DFT results

Calculations on Zr2TaAu [Pmmm, #47] with DFT-r2SCAN yield a plasma frequency ωp of 4.82 eV, a root mean square (RMS) electron velocity on the Fermi surface of 4.67 ×10⁵ m/s, a product of resistivity and mean free path of 10.4 ×10⁻¹⁶ Ω m², a minimum plasma frequency of 4.26 eV, a ħω_p (max) of 5.64 eV and a ρλ product along the best axis of 7.46 ×10⁻¹⁶ Ω m².